First-principles data

r2SCAN+rVV10 predicts that TaV₂Te₆ (C2/m) has a worst-axis resistivity scaling figure of merit ρ0 × λ of 873 ×10⁻¹⁶ Ω m² and a transport spin polarization Pt of -63 %.
r2SCAN gives Sc₂RhSi₂ (P4/mbm) a C_abs/V of a small sphere in water (400–700 nm) of 13 μm²/μm³ and a C_abs/V of a small sphere in water (700–1350 nm) of 6.0 μm²/μm³.
r2SCAN predicts that a neutral Bi-on-Sn antisite in CuSnBi (F-43m) (24-atom cell) has an average outward displacement of the defect's nearest neighbors of 0.052 Å and a max. displacement of host atoms of 0.052 Å.
r2SCAN gives Pt₂MnAl (P4/mmm) a n(Pt 5d) per atom summed over filled states of 9.0, a DOS-weighted average of E − EF over occupied Pt 5d states of -4.25 eV, a n(Mn 3d) per atom summed over filled states of 5.5, a DOS-weighted average of E − EF over occupied Mn 3d states of -3.32 eV, a n(Al 3p) per atom summed over filled states of 2.3 and a DOS-weighted average of E − EF over occupied Al 3p states of -4.92 eV.
LDA gives ZnIn₂S₂Se₂ (C2) a hole effective mass (harmonic mean over directions) of 0.297 m₀.
r2SCAN+rVV10 predicts that amorphous Nb60Ti19Hf13Zr8 oxide (remark: a learned potential made the glass) has a harmonic vibrational heat capacity per unit mass at 500 K of 0.547 J/g·K and a harmonic vibrational heat capacity per unit mass at 600 K of 0.567 J/g·K.
r2SCAN predicts that RbScO₂ (P6₃/mmc) has a principal EFG component Vzz at the Rb site of -17.1 ×10²¹ V/m², an EFG asymmetry parameter η at the Rb site of 0.00, a magnitude of the Rb quadrupole coupling constant of 55.3 MHz, a highest zero-field quadrupole resonance frequency of the Rb nuclei of 27.6 MHz, a principal EFG component Vzz at the Sc site of 3.41 ×10²¹ V/m² and an EFG asymmetry parameter η at the Sc site of 0.00.
r2SCAN gives C15 NbCr₂ (at 300 K) a median mean free path Λ of thermal energy carriers of 49 nm, a median group velocity of heat-carrying phonons of 2.8 km/s and a median relaxation time τ of the heat carriers of 19 ps.
r2SCAN predicts that Ta₃Cr₂Ru (P4/mmm) has an elastic stiffness C11 of 418 GPa, an elastic stiffness C12 of 156 GPa, an elastic stiffness C13 of 141 GPa, an elastic stiffness C33 of 434 GPa, an elastic stiffness C44 of 70.9 GPa and an elastic stiffness C66 of 82.9 GPa.
rVV10 gives In₂BaCl₂Br₂ (C2/m) a bulk modulus K of 16 GPa.
r2SCAN predicts that La₆CoRh₂ (P2₁/c) has an ωp of 1.96 eV, an RMS Fermi velocity of 2.01 ×10⁵ m/s, a figure of merit ρ0λ of 28.0 ×10⁻¹⁶ Ω m², a min. plasma freq. of 1.89 eV, a maximum plasma energy ħω_p of 1.99 eV and an electrical resistivity times electron mean free path (ρ·λ) for transport along the best axis of 26.9 ×10⁻¹⁶ Ω m².
r2SCAN+rVV10 gives K₂Ca₂Si₂O₇ (P6₃/mmc) a ΔEf of -2.9 eV atom⁻¹.
r2SCAN predicts that CaGa2S4 (Cccm) has a shortest Ga–S bond length of 2.26 Å and a shortest Ca–S bond length of 3.00 Å.
a learned potential, quasi-harmonic to first order, on a structure that the potential relaxed and DFT didn't predicts that Ti₃Co₂Zn (Fd-3m) has a direction-averaged linear CTE at 300 K (MLIP) of 10.2 ×10⁻⁶ K⁻¹, a mean linear thermal expansion coefficient from 300 to 1000 K predicted by a machine-learning potential of 10.9 ×10⁻⁶ K⁻¹, a MLIP-predicted mode-averaged Gruneisen parameter at T = 300 K of 1.67, a thermal pressure coefficient at 300 K from a machine-learning potential of 4.52 MPa/K, a MLIP-predicted coefficient of thermal expansion αa at 300 K of 10.2 ×10⁻⁶ K⁻¹ and an αb (300 K, MLIP) of 10.2 ×10⁻⁶ K⁻¹.
r2SCAN+DMFT at 600 K with a fixed double counting, paramagnetic gives half-Heusler MnNiSb a band gap of the paramagnetic state from DMFT of 0.0 eV, a maximum instantaneous local moment along a single axis (DMFT) of 3.85 μB and a largest long-lived local moment along one axis in paramagnetic DMFT of 3.72 μB. Experiment gives MnNiSb (F-43m) a band gap of 0 eV (C1_b half-Heusler, metallic, no gap).
r2SCAN predicts that the (1 0 1) Ti₃Pt₄Bi₂Sb₂ surface (I-42m) (terminated by a half layer of Bi, with Pt beneath, from the bulk band edges) has a surface ionization potential (IP) of 4.5 eV.